Calculated properties

| Crystal | Symmetry | Case | Theory | Remark | Result |
|---|---|---|---|---|---|
| Lu4CS3 | I4/mmm, #139 | - | r2SCAN+SOC | - | density of states within about 0.2 eV of the Fermi level 0.272 states/eV per atom |
| intermetallic Ba2SrGa2 | P-3m1, #164 | - | HISS+SOC | - | density of states within about 0.2 eV of the Fermi level 0.448 states/eV per atom |
| intermetallic MnGa2Al6 | P-62m, #189 | -2% uniaxial strain along [0001] | HSE06 | - | density of states within about 0.2 eV of the Fermi level 0.200 states/eV per atom; energy relative to the unstrained cell 2.920 meV/atom; uniaxial stress, positive in tension -2.896 GPa |
| Y3RuSn3Ge2 | P-62m | -1.5% uniaxial strain along [1-100] | GGA-PBEsol | - | density of states within about 0.2 eV of the Fermi level 0.528 states/eV per atom; uniaxial stress, positive in tension 0.600 GPa |
| MnFeGe (manganese iron germanide) | Pmmn, #59 | +2.4% biaxial strain in the (001) plane, other dimensions held | r²SCAN | - | density of states within about 0.2 eV of the Fermi level 0.535 states/eV per atom; spin polarisation near the Fermi level -33.39 %; largest spin moment on one atom 3.593 μB; orbital moment of the most magnetic element 0.017 μB; energy relative to the unstrained cell 8.880 meV/atom; mean in-plane stress, positive in tension 4.022 GPa |
| CaLa2IrO6 | R-3 | - | GAM | - | density of states within about 0.2 eV of the Fermi level 0.522 states/eV per atom; spin polarisation near the Fermi level -97.80 %; largest spin moment on one atom 0.628 μB |
| Au2SnBi | Pmmn | (100) surface, 11.0 Å film | BLYP | doubtful | density of states within about 0.2 eV of the Fermi level 0.425 states/eV per atom |
| Ga2Al2AsBi3 | P3m1, #156 | on the lattice of Ga2Al2AsSb3 | WC | - | density of states within about 0.2 eV of the Fermi level 0.072 states/eV per atom |
| intermetallic YMoPb | P4/nmm, #129 | on the lattice of YMoGe | r²SCAN | - | density of states within about 0.2 eV of the Fermi level 0.798 states/eV per atom |
| Ca2Ir3As4 (calcium iridium arsenide) | P4mm, #99 | +0.75% uniaxial strain along [001] | r²SCAN | doubtful | density of states within about 0.2 eV of the Fermi level 0.367 states/eV per atom |
| intermetallic TaAu | - | (101) slab, about 12 Å thick ({111} on the underlying cubic axes), with Zr for the outermost Ta | HISS | - | density of states within about 0.2 eV of the Fermi level 0.519 states/eV per atom |
| intermetallic AgCu3Au3In | P-6m2, #187 | at 3 GPa | GGA-PBEsol | - | density of states within about 0.2 eV of the Fermi level 0.233 states/eV per atom |